{"formula": "CaAu6Zn3", "sg": "No. 1", "xc": "DFT-r2SCAN", "reflectivity at 450 nm [%]": 58, "reflectivity at 550 nm [%]": 70, "reflectivity at 633 nm [%]": 77, "reflectivity at 650 nm [%]": 78}
{"formula": "Ba3Sn2", "sg": "No. 96", "case": "electron transport", "xc": "HSE06 + spin-orbit coupling", "600 K Seebeck coefficient when doped to 1e+18 carriers per cubic centimeter [uV/K]": -555, "600 K Seebeck coefficient when doped to 1e+19 carriers per cubic centimeter [uV/K]": -458, "600 K Seebeck coefficient when doped to 1e+20 carriers per cubic centimeter [uV/K]": -264, "600 K Seebeck coefficient when doped to 1e+21 carriers per cubic centimeter [uV/K]": -89}
{"formula": "LaPtIn2", "sg": "No. 63", "xc": "DFT-r2SCAN", "In quadrupolar coupling constant CQ (absolute value) [MHz]": 158, "maximum indium nuclear quadrupole resonance (NQR) frequency [MHz]": 26.3}
{"formula": "ScInN2", "sg": "P4/nmm", "xc": "DFT (LDA)", "lowest q = 0 optical phonon frequency ν_opt (minus sign if imaginary) [cm-1]": 117.0}
{"formula": "Zn3BeS4", "sg": "No. 160", "case": "neutral Zn vacancy (VZn)", "xc": "DFT-r2SCAN", "total magnetic moment difference (cell with one vacancy minus perfect cell) [μ_B]": 0.16}
{"formula": "MgCl2 on GeH", "xc": "r2SCAN+rVV10", "interlayer binding energy [meV Å⁻²]": 6.64, "interlayer spacing [angstrom]": 2.66, "interface dipole barrier [eV]": -0.0690}
{"formula": "Fe2Sb", "sg": "No. 139", "xc": "DFT-r2SCAN", "3d-projected electron count per Fe site in the occupied bands": 6.7, "centre of gravity of the occupied Fe 3d states with respect to the Fermi energy [eV]": -2.93, "5s-projected electron count per Sb site in the occupied bands": 1.7, "centre of gravity of the occupied Sb 5s states with respect to the Fermi energy [eV]": -9.93, "5p-projected electron count per Sb site in the occupied bands": 3.8, "centre of gravity of the occupied Sb 5p states with respect to the Fermi energy [eV]": -3.76}
{"formula": "Gd2NBr3", "sg": "No. 2", "xc": "r2SCAN+rVV10", "shortest Gd–N bond length [angstrom]": 2.23, "shortest Gd–Br bond length [angstrom]": 2.83}